K2Y2TiS6 (space group C2/m) / HSE06 / computed band-gap energy: 2.2 eV